compound	space group	theory	result
Y2Pd2Sn	P4/mbm	r2SCAN	closest Pd–Pd contact distance 2.75 Å; nearest-neighbour bond length d(Y–Pd) 2.84 Å; nearest-neighbour bond length d(Pd–Sn) 3.02 Å
TiNbSe4	C2/m	LDA	density of states within about 0.4 eV of the Fermi energy 0.479 states/eV per atom